Computed values

O12 P3 Sn1 Ti2 (R3̄c); r²SCAN+U; elastic constant (C11): 207 GPa; elastic constant (C12): 91.7 GPa; elastic constant (C13): 97.0 GPa; elastic constant (C33): 221 GPa; elastic constant (C44): 62.1 GPa; elastic constant (C14): -6.2 GPa
YNi4Cu (P-6m2); r²SCAN; elastic constant (C11): 243 GPa; elastic constant (C12): 110 GPa; elastic constant (C13): 102 GPa; elastic constant (C33): 300 GPa; elastic constant (C44): 72.1 GPa